Computed values

We ran DFT (r2SCAN) on triclinic LiHg2CdF8 (P-1) and found that its E above hull is 55 meV atom⁻¹, its cohesive energy per atom is 2.81 eV/atom, its DOS at the Fermi level is 0.34 per eV per atom, its γ_band is 9.7 mJ/(mol K²), its density ρ is 7.04 g/cm^3 and its ΔHf (incl. SOC) is -1.928 eV/atom.
When Gd4C2Br3 (Pnma) is calculated with DFT (r2SCAN), the E above hull is 0.0 meV atom⁻¹, the cohesive energy per atom is 5.24 eV/atom, the DOS at the Fermi level is 0.19 per eV per atom, the γ_band is 4.05 mJ/(mol K²) and the density ρ is 7.07 g/cm^3.
We ran r²SCAN+rVV10 on tetragonal Ba2Pt4AgBi3 (P-4m2) and found that its E above hull is 51 meV atom⁻¹, its cohesive energy per atom is 4.57 eV/atom, its DOS at the Fermi level is 0.45 per eV per atom, its γ_band is 10.6 mJ/(mol K²), its density ρ is 11.86 g/cm^3 and its ΔHf (incl. SOC) is -0.516 eV/atom.
When orthorhombic WPt2 (Immm) is calculated with DFT (r2SCAN), the E above hull is 0.0 meV atom⁻¹, the cohesive energy per atom is 6.79 eV/atom, the DOS at the Fermi level is 0.55 per eV per atom, the γ_band is 3.90 mJ/(mol K²), the density ρ is 20.95 g/cm^3 and the ΔHf (incl. SOC) is -0.321 eV/atom.
We ran DFT (r2SCAN) on orthorhombic RbPdNp2S4 (Cmcm) and found that its E above hull is 7 meV atom⁻¹, its cohesive energy per atom is 4.90 eV/atom, its DOS at the Fermi level is 0.21 per eV per atom, its γ_band is 3.92 mJ/(mol K²), its density ρ is 6.67 g/cm^3 and its ΔHf (incl. SOC) is -1.686 eV/atom.
We ran DFT (r2SCAN) on tetragonal MgTi2In3 (P4/mmm) and found that its E above hull is 44 meV atom⁻¹, its cohesive energy per atom is 3.23 eV/atom, its DOS at the Fermi level is 0.50 per eV per atom, its γ_band is 7.14 mJ/(mol K²) and its density ρ is 6.42 g/cm^3.
When Nb2S3 (P21/m) is calculated with DFT (r2SCAN), the E above hull is 80 meV atom⁻¹, the cohesive energy per atom is 5.61 eV/atom, the DOS at the Fermi level is 0.43 per eV per atom, the γ_band is 5.05 mJ/(mol K²) and the density ρ is 5.14 g/cm^3. Experiment gives Nb2S3 (phase not stated) a density of 5.9 g/cm³ (pycnometry).
We ran DFT (r2SCAN) on trigonal Ca2CuAu6 (P-3m1) and found that its E above hull is 30 meV atom⁻¹, its cohesive energy per atom is 3.70 eV/atom, its DOS at the Fermi level is 0.42 per eV per atom, its γ_band is 9.00 mJ/(mol K²), its density ρ is 12.34 g/cm^3 and its ΔHf (incl. SOC) is -0.527 eV/atom.
When MnPd12Sb3 (P4/mmm) is calculated with DFT (r2SCAN), the E above hull is 27 meV atom⁻¹, the cohesive energy per atom is 4.14 eV/atom, the DOS at the Fermi level is 0.28 per eV per atom, the γ_band is 10.7 mJ/(mol K²), the density ρ is 11.07 g/cm^3 and the ΔHf (incl. SOC) is -0.377 eV/atom.
We ran r²SCAN+U on Ba3Fe2PtO9 (P-3m1) and found that its E above hull is 21 meV atom⁻¹, its DOS at the Fermi level is 0.27 per eV per atom, its γ_band is 9.6 mJ/(mol K²), its density ρ is 7.26 g/cm^3 and its ΔHf (incl. SOC) is -2.072 eV/atom.
We ran DFT (r2SCAN) on RhPd4Au (C2/m) and found that its E above hull is 68 meV atom⁻¹, its cohesive energy per atom is 4.18 eV/atom, its DOS at the Fermi level is 0.97 per eV per atom, its γ_band is 13.68 mJ/(mol K²), its density ρ is 13.18 g/cm^3 and its ΔHf (incl. SOC) is 0.025 eV/atom.
We ran DFT (r2SCAN) on monoclinic La4RuIr (C2/c) and found that its E above hull is 28 meV atom⁻¹, its cohesive energy per atom is 5.33 eV/atom, its DOS at the Fermi level is 0.81 per eV per atom, its γ_band is 11.52 mJ/(mol K²), its density ρ is 7.51 g/cm^3 and its ΔHf (incl. SOC) is -0.459 eV/atom.